{"compound": "Ga₃Pt₂PdMg₃", "space_group": "No. 189", "method": "r²SCAN", "nearest neighbours (Pd–Ga) [Å]": 2.61, "nearest neighbours (Pt–Ga) [Å]": 2.61, "nearest neighbours (Mg–Pt) [Å]": 2.77}
{"compound": "SrAgF4", "space_group": "I41/a", "method": "r²SCAN", "Neel temperature [K]": 4.8, "mean field temperature [K]": 6.1, "Curie Weiss temperature [K]": -6.1, "magnon bandwidth [meV]": 3.1, "fastest magnon speed [km/s]": 2.0, "slowest magnon speed [km/s]": 1.2}
{"compound": "P63/mmc Hf(0001) on Pnma SrV2O6(001)", "method": "r2SCAN+rVV10", "shortest distance across [Å]": 1.98, "interface dipole [eV]": 0.08}
{"compound": "scheelite-type CaMoO4", "space_group": "I41/a", "system": "(001) surface, 11.3 Å film", "method": "WC", "remark": "doubtful: it includes the strain energy of another functional's geometry", "surface energy [J/m2]": 0.5}
{"compound": "CoHf₂As", "space_group": "No. 11", "method": "r²SCAN", "mean Bader basin volume (Hf) [Å³]": 14.4, "mean Bader basin volume (Co) [Å³]": 17.9, "mean Bader basin volume (As) [Å³]": 21.7}
{"compound": "Fe3(PO4)2(OH)2", "space_group": "P21/c", "method": "r2SCAN+U", "Neel temperature [K]": 138, "mean field temperature [K]": 239, "Curie Weiss temperature [K]": -115, "magnon bandwidth [meV]": 37, "fastest magnon speed [km/s]": 9.2, "slowest magnon speed [km/s]": 4.6}
{"compound": "Ba2PtGe", "space_group": "P21/m", "method": "r²SCAN", "field gradient Vzz (Ge) [×10²¹ V/m²]": 2.56, "quadrupole coupling size (Ge) [MHz]": 12.1, "highest NQR line (Ge) [MHz]": 2.02}
{"compound": "BiAg", "space_group": "No. 11", "method": "r2SCAN+rVV10", "bulk modulus [GPa]": 75}
{"compound": "silicon (Si)", "system": "tellurium substitutional (TeSi), at the chemical potential limit most favorable to the defect", "method": "r2SCAN with HSE06 band edges", "remark": "further charges may be stable", "formation energy with Fermi level in mid gap [eV]": 1.96}
{"compound": "Al₃Na₄Ge₃O₁₂Cl sodalite", "method": "r²SCAN", "vibrational free energy (50 K) [meV/atom]": 73, "vibrational free energy (100 K) [meV/atom]": 71, "vibrational free energy (200 K) [meV/atom]": 61, "vibrational free energy (298 K) [meV/atom]": 44, "vibrational free energy (600 K) [meV/atom]": -43, "vibrational free energy (1000 K) [meV/atom]": -212}
{"compound": "Ga2Al2N3P", "space_group": "P3m1", "method": "PET-OMat-S (machine-learned potential)", "lowest optical phonon at the zone centre (negative if imaginary) [cm⁻¹]": 79.73}
{"compound": "CaLi₂Br₄", "space_group": "No. 65", "method": "HSE", "calculated band gap [eV]": 5.8}
{"compound": "SnCdAg₂Te₃S", "space_group": "No. 8", "system": "conduction electrons", "method": "HSE06 with spin–orbit coupling", "Seebeck coefficient at 300 K (doping 1e+18 per cm³) [μV/K]": -213, "Seebeck coefficient at 300 K (doping 1e+19 per cm³) [μV/K]": -75, "Seebeck coefficient at 300 K (doping 1e+20 per cm³) [μV/K]": -44}
{"compound": "C15 Zn₂Zr", "system": "(211) surface", "method": "r²SCAN", "work function [eV]": 4.0}
{"compound": "Al₄Ba₇Sb₉", "space_group": "No. 59", "method": "r2SCAN+rVV10", "elastic constant (C11) [GPa]": 71.3, "elastic constant (C12) [GPa]": 29.2, "elastic constant (C13) [GPa]": 25.2, "elastic constant (C22) [GPa]": 49.3, "elastic constant (C23) [GPa]": 13.4, "elastic constant (C33) [GPa]": 70.7}
{"compound": "YTlTe₂O₈", "space_group": "No. 15", "method": "r²SCAN", "mean Bader charge (Tl) [e]": 0.81, "mean Bader charge (Y) [e]": 2.33, "mean Bader charge (Te) [e]": 3.42, "mean Bader charge (O) [e]": -1.25}